Calculations on Bi<sub>2</sub>Ge<sub>2</sub>S<sub>5</sub> (space group P-3m1) with r2SCAN+rVV10 yield a conventional cell volume (Z = 1) of 208.8 Å³ and a volume per atom of 23.20 Å³. Calculations on C<sub>24</sub>H<sub>38</sub>Cu<sub>4</sub>I<sub>6</sub>N<sub>4</sub>O<sub>4</sub> (space group P-1) with r2SCAN+rVV10 yield a conventional cell volume of 897.6 Å³ and a number of atoms in the cell of 80. Calculations on PtCdMgO<sub>4</sub> (space group Imma) with r²SCAN yield a conventional cell volume of 340.5 Å³ and a number of formula units Z of 4. Calculations on Cs2KRbS6 (space group Cm) with MS0 yield a conventional cell volume (20 atoms) of 654.1 Å³. Calculations on copper(II) diselenite (CuSe<sub>2</sub>O<sub>5</sub>) (space group P2<sub>1</sub>/c) with r2SCAN+U yield a conventional cell volume (Z = 4) of 447.4 Å³. With r²SCAN, we obtain for Zn<sub>2</sub>Na<sub>2</sub>KSb<sub>4</sub> (space group P4/nmm) a conventional cell volume (Z = 2) of 492.5 Å³. With r²SCAN, we obtain for CuEuNdS<sub>3</sub> (space group Pnma) a conventional cell volume (Z = 4) of 510.5 Å³. Calculations on BaNiO2 (space group Fdd2) with r2SCAN+U yield a conventional cell volume of 492.8 Å³ and a number of atoms in the cell of 32. Calculations on Sc<sub>6</sub>As<sub>3</sub>SeS<sub>2</sub> (space group C2/m) with r²SCAN yield a conventional cell volume (Z = 2) of 470.2 Å³ and a volume per atom of 19.59 Å³. With LDA, we obtain for PbFCl-type BaFI a conventional cell volume of 160.7 Å³ and a number of formula units Z of 2. Calculations on SnPbLa<sub>2</sub>O<sub>6</sub> (space group R3) with MACE-MPA-0 (machine-learned potential) yield a conventional cell volume (hexagonal axes) of 501.2 Å³ and a number of atoms in the cell of 30. With r²SCAN, we obtain for Sr2CuCoN2 (space group Pmmm) a conventional cell volume (6 atoms) of 102.7 Å³. With r2SCAN+U, we obtain for FeHAs2O7 (space group P1) a conventional cell volume of 130.9 Å³ and a number of formula units Z of 1. With PET-OMat-S (machine-learned potential), we obtain for GaAl<sub>2</sub>P<sub>3</sub> (space group Cmc2<sub>1</sub>) a conventional cell volume (24 atoms) of 501.4 Å³. With r²SCAN, we obtain for AlPtCa (space group Pnma) a conventional cell volume of 238.2 Å³ and a number of formula units Z of 4. Calculations on SnPb<sub>2</sub>F<sub>6</sub> (space group Aem2) with r2SCAN+rVV10 yield a conventional cell volume of 591.8 Å³ and a number of formula units Z of 4. Calculations on In (space group Pm-3m) with PBE yield a conventional cell volume of 29.61 Å³ and a number of atoms in the cell of 1. Calculations on PbRb<sub>4</sub>P<sub>2</sub> (space group R-3m) with r2SCAN+SOC yield a conventional cell volume (hexagonal axes) of 896.4 Å³, a number of atoms in the cell of 21 and a volume per atom of 42.68 Å³. With r2SCAN+rVV10, we obtain for Nb<sub>2</sub>Mg<sub>2</sub>Se<sub>7</sub> (space group C2/m) a conventional cell volume (22 atoms) of 615.7 Å³ and a volume per atom of 27.98 Å³. Calculations on Ge3HfF10 (space group Pmmm) with AM05 yield a conventional cell volume (14 atoms) of 166.1 Å³. With WC, we obtain for CdAgKSeS (space group P-1) (remark: doubtful: it relaxed to a cell whose proportions differ from the given one's by over 8%) a conventional cell volume of 263.6 Å³, a number of atoms in the cell of 10 and a volume per atom of 26.36 Å³. With r2SCAN+rVV10, we obtain for Ir2SiO7 (space group P2) a conventional cell volume of 942.4 Å³ and a number of formula units Z of 8. Calculations on L12 Ga<sub>3</sub>Sc with r²SCAN yield a conventional cell volume of 67.67 Å³ and a number of atoms in the cell of 4. Calculations on BaMn2Bi2 (space group I4/mmm) with MACE-MPA-0 (machine-learned potential) (remark: not the ground state) yield a conventional cell volume of 280.2 Å³, a number of atoms in the cell of 10 and a volume per atom of 28.02 Å³. Calculations on Ca12Cu6In (space group Im-3) with r²SCAN yield a conventional cell volume (38 atoms) of 1086 Å³. With rVV10, we obtain for GeSb2Se4 (space group R-3m) a conventional cell volume (hexagonal axes) of 565.6 Å³, a number of formula units Z of 3 and a volume per atom of 26.94 Å³. With HSE06, we obtain for P<sub>13</sub>C<sub>2</sub> (space group R-3m) a conventional cell volume (hexagonal axes, 45 atoms) of 763.5 Å³. With r²SCAN, we obtain for MoZnLi<sub>3</sub>O<sub>5</sub> (space group P-1) a conventional cell volume (20 atoms) of 182.8 Å³. With PBEsol, we obtain for AlInP<sub>2</sub> (space group I-42d) a conventional cell volume of 363.2 Å³ and a number of formula units Z of 4. With PBE, we obtain for VTaO<sub>5</sub> (space group Pm) a conventional cell volume (7 atoms) of 90.38 Å³. With rev-vdW-DF2, we obtain for AlCu<sub>2</sub>Y<sub>3</sub> (space group P4/mmm) a conventional cell volume of 129.9 Å³ and a number of formula units Z of 1. Calculations on Si<sub>6</sub>C<sub>6</sub>H<sub>7</sub> (space group Cm) with r²SCAN yield a conventional cell volume of 842.8 Å³ and a number of atoms in the cell of 76.